When CaCu2ZnGa (space group Imm2) is calculated with DFT-r2SCAN, the formation energy relative to the convex hull is 85 meV per atom, the cohesion energy is 3.05 eV atom⁻¹, the total density of states (TDOS) at EF is 0.42 per eV per atom, the γ_bare is 4.95 mJ/(mol K²) and the theoretical density is 5.74 g/cm3.
When ScFeRh14 (space group P4/mmm) is calculated with DFT-r2SCAN, the formation energy relative to the convex hull is 45 meV per atom, the cohesion energy is 5.47 eV atom⁻¹, the total density of states (TDOS) at EF is 1.08 per eV per atom, the γ_bare is 40.6 mJ/(mol K²) and the theoretical density is 11.48 g/cm3.